First-principles data

1. Y3Bi2As (P-3m1, trigonal): r2SCAN+rVV10 band centre from the Fermi level (filled shells, As 4s) -10.78 eV, electrons per atom (filled shells, As 4p) 4.0, band centre from the Fermi level (filled shells, As 4p) -2.77 eV
2. LaMg2Bi3 (Pmc21): r2SCAN+rVV10 band centre from the Fermi level (filled shells, Bi 6p) -2.40 eV
3. Ti2AlSb3 (P-4m2, tetragonal): r²SCAN band centre from the Fermi level (filled shells, Sb 5p) -3.14 eV
4. antiperovskite Y3TlC (Pm-3m): r²SCAN band centre from the Fermi level (filled shells, C 2p) -2.02 eV